Computed values

When tetragonal AuPt9Nb2 in P4/mmm is calculated with HSE06, the DOS within ~0.4 eV of E_F is 0.353 states/eV per atom.
We ran r2SCAN on the neutral Va(La) defect in cubic Pd7La in Fm-3m (32-atom cell) (remark: doubtful) and found that its DOS within ~0.4 eV of E_F is 1.143 states/eV per atom.
We ran HSE06 on the neutral Sc(i) defect in tetragonal Ga9TiSc2 in P4/mmm (24-atom cell) and found that its DOS within ~0.4 eV of E_F is 0.324 states/eV per atom.
When monoclinic Al2GaInSb2As2 in P2 (1 + 1 superlattice) is calculated with r2SCAN+D3(BJ), the DOS within ~0.4 eV of E_F is 0.334 states/eV per atom.